First-principles data

1. Ce₅Sb₃ (space group P6₃/mcm): r²SCAN+rVV10 states at the Fermi level 0.58 per eV per atom
2. ZrTiNi₂ (space group R3̄m): DFT (r2SCAN) states at the Fermi level 0.59 per eV per atom
3. BaAuSi (space group P2₁3): DFT (r2SCAN) states at the Fermi level 0.34 per eV per atom
4. CuGa₅O₈ (space group F4̄3m): DFT (r2SCAN) states at the Fermi level 0.21 per eV per atom
5. TiMoSn4 (space group I4/mcm): DFT (r2SCAN) states at the Fermi level 0.32 per eV per atom
6. Mg2Fe3Sb (space group R-3m): DFT (r2SCAN) states at the Fermi level 0.71 per eV per atom
7. Sr4Rh2Ga3 (space group C2/m): DFT (r2SCAN) states at the Fermi level 0.55 per eV per atom
8. Mg2ScS3 (space group P-3m1): DFT (r2SCAN) states at the Fermi level 0.26 per eV per atom
9. MnCu₇Al₄ (space group P1̄): DFT (r2SCAN) states at the Fermi level 0.29 per eV per atom
10. Sr₃Ga₂SnSi (space group Imm2): DFT (r2SCAN) states at the Fermi level 0.28 per eV per atom
11. Sr₂LaZn₆ (space group P6/mmm): DFT (r2SCAN) states at the Fermi level 0.83 per eV per atom
12. InAl2B28 (space group P1): DFT (r2SCAN) states at the Fermi level 0.051 per eV per atom
13. MnFeNiSi (space group F4̄3m): DFT (r2SCAN) states at the Fermi level 0.30 per eV per atom
14. Ba₂MgAg₂ (space group C2/m): DFT (r2SCAN) states at the Fermi level 0.65 per eV per atom
15. Ni3Bi4 (space group C2/m): DFT (r2SCAN) states at the Fermi level 0.56 per eV per atom
16. FeNi₂ (space group I4₁/amd): DFT (r2SCAN) states at the Fermi level 0.95 per eV per atom